First-principles data

- hexagonal N<sub>5</sub>Nb<sub>4</sub>V in P-6m2, hexagonal, neutral v<sub>V</sub> defect, relative to the pure elements, supercell of 40 atoms: r2SCAN+rVV10 defect formation energy 4.2 eV
- triclinic Al<sub>4</sub>O<sub>11</sub>Y<sub>4</sub> in P1, triclinic: r2SCAN (remark: signs depend on the cell's orientation) d<sub>11</sub> -1.0 pC/N, d<sub>12</sub> 1.7 pC/N, d<sub>13</sub> -0.1 pC/N, d<sub>14</sub> -1.5 pC/N, d<sub>15</sub> 1.5 pC/N, d<sub>16</sub> -0.5 pC/N
- tetragonal CuPd<sub>2</sub>Sn in P4/mmm, tetragonal: vdW-DF3-opt1 DOS near E<sub>F</sub> (about ±0.2 eV) 0.401 states/eV per atom, Fermi-surface average of v<sub>F</sub> 6.809 10⁵ m/s
- Ca2SnS4 in Pnma: r2SCAN+rVV10 44 component of the elastic stiffness tensor in Voigt notation 19.8 GPa, 55 component of the elastic stiffness tensor in Voigt notation 20.8 GPa, 66 component of the elastic stiffness tensor in Voigt notation 16.4 GPa
- orthorhombic B<sub>3</sub>CsO<sub>7</sub>Si in Pna2<sub>1</sub>, orthorhombic: r2SCAN Froehlich coupling parameter of the electron polaron 3.30, stabilisation energy of the electron polaron 162 meV, polaronic electron mass 1.1 m_e, hole Fröhlich coupling constant 9.52, ⟨ħω_LO⟩ 47 meV
- orthorhombic Ba<sub>2</sub>Mg<sub>3</sub>O<sub>5</sub> in Immm, orthorhombic: r2SCAN calculated bandgap 3.2 eV
- tetragonal FeIr<sub>2</sub>Rh in P4/mmm, tetragonal: r2SCAN cell volume per atom 14 Å^3/atom
- AgAuAl2Te4 in I-4: r2SCAN+rVV10 r.m.s. amplitude of thermal vibration of Ag along the c-axis at T = 298 K 0.175 Å, root-mean-square displacement of silver perpendicular to the c axis at 298 K 0.175 Å, r.m.s. amplitude of thermal vibration of Au along the c-axis at T = 298 K 0.202 Å, root-mean-square displacement of gold perpendicular to the c axis at 298 K 0.207 Å, r.m.s. amplitude of thermal vibration of Al along the c-axis at T = 298 K 0.118 Å, root-mean-square displacement of aluminum perpendicular to the c axis at 298 K 0.120 Å
- monoclinic AtBr<sub>4</sub>In<sub>5</sub> in C2/m, monoclinic: HSE06 calculated minimum direct band gap 1.23 eV, calculated E<sub>g</sub> (with SOC) 0.93 eV, calculated smallest same-k valence-to-conduction gap with SOC 1.04 eV
- monoclinic NiO<sub>4</sub>V in C2/m, monoclinic: r2SCAN+U incompressibility K 117 GPa
- IrSi(010)/Na<sub>2</sub>PtO<sub>2</sub>(011): r2SCAN+rVV10 minimum atom–atom distance between film and substrate 2.89 Å, interface dipole 2.72 eV
- orthorhombic AsBiCa<sub>2</sub>O<sub>6</sub> in Cmc2<sub>1</sub>, orthorhombic, electron transport: HSE06 + spin-orbit coupling S (300 K, doping 1e+18 cm⁻³) -563 μV/K, S (300 K, doping 1e+19 cm⁻³) -367 μV/K, S (300 K, doping 1e+20 cm⁻³) -184 μV/K, S (300 K, doping 1e+21 cm⁻³) -38 μV/K